Computed values

When Ca2Au2Zn [Immm] is calculated with DFT (r2SCAN), the E above hull is 47 meV atom⁻¹, the cohesion energy is 3.19 eV/atom, the electronic DOS g(EF) is 0.40 per eV per atom, the unrenormalized Sommerfeld coefficient γ0 is 4.75 mJ/(mol K²), the density is 7.82 g/cm^3 and the formation enthalpy with spin-orbit coupling is -0.700 eV/atom.
We ran DFT (r2SCAN) on Ti₁₁Co₄In₉ [Cmmm, #65] and found that its E above hull is 26 meV atom⁻¹, its cohesion energy is 4.12 eV/atom, its electronic DOS g(EF) is 0.42 per eV per atom, its unrenormalized Sommerfeld coefficient γ0 is 24.0 mJ/(mol K²) and its density is 7.22 g/cm^3.
We ran r2SCAN+rVV10 on 3R-Nb₂CS₂ and found that its phonon entropy at 50 K is 5.0 J/(mol K), its phonon entropy at 100 K is 24.0 J/(mol K), its phonon entropy at 200 K is 69.5 J/(mol K), its phonon entropy at 298 K is 107.0 J/(mol K), its phonon entropy at 600 K is 185.0 J/(mol K) and its phonon entropy at 1000 K is 246.5 J/(mol K).
We ran PBEsol+DMFT on Y₂NiAl₄Si₂ [I4/mmm, #139] and found that its electronic specific-heat coefficient γ is 7.380 mJ/(mol K²).